ZnGeSe2 (space group #156), hole carriers | HSE06+SOC | maximum power factor divided by relaxation time at room temperature: 11 ×10¹⁰ W/(m K² s) | maximum power factor divided by relaxation time at 600 K: 32 ×10¹⁰ W/(m K² s) | maximum power factor divided by relaxation time at 900 K: 56 ×10¹⁰ W/(m K² s)
Ca3Mn2O8 (space group R-3m) | HSE06 hybrid DFT | theoretical E_g (direct): 3.53 eV